Crystal & Symmetry & System & Method & Remark & Result \\
\hline
K7O2I2Br & I4/mmm & - & r2SCAN+rVV10 & - & heat of formation -1.53 eV/atom \\
Rh7 V3 & - & (100)-cut slab, about 13 Å thick ({110} on the underlying cubic axes), with Au for the outermost Rh & r²SCAN & - & N(E) within ~0.2 eV of E$_F$ 0.859 states/eV per atom \\
BaSm2PtO5 & P4/mbm & - & r²SCAN & - & ν of the strongest IR band 596 1/cm; highest infrared intensity among the vibrational modes 1504 km/mol; total infrared absorption intensity 7063 km/mol; highest longitudinal-optic (LO) polar mode frequency 702 1/cm \\
Ga3 N3 O1 Zn1 & No. 1 & substitutional F impurity at the O site (FO), site 1a at 0.48 0.48 0.7, in equilibrium with the phases into which the crystal would decompose & r2SCAN with HSE06 band edges & - & E$_{form}$ at the VBM (q = +1) -0.92 eV; E$_{form}$ at the VBM (q = 0) 1.67 eV \\
Ni3 Pt12 Ru1 & No. 123 & - & r²SCAN & - & calculated E$_{gap}$ 0.00 eV \\
Be3Hg3SeTe5 & P3m1 & - & MACE-MPA-0 (machine-learned potential) & without LO-TO splitting & highest optical phonon frequency at Γ 489 1/cm \\
C$_8$H$_{16}$ & No. 14 & - & r2SCAN+rVV10 & - & ΔE$_{hull}$ 31 meV atom⁻¹; atomization energy per atom 4.31 eV/atom; theoretical density 1.06 g/cm3 \\
Br4 Nb1 O1 Tl1 & No. 5 & at 300 K & r2SCAN+rVV10 & - & wavenumber below which modes carry 50% of the heat in a polycrystal with 100 nm grains 220 1/cm; wavenumber below which modes carry 90% of the heat in a polycrystal with 100 nm grains 811 1/cm \\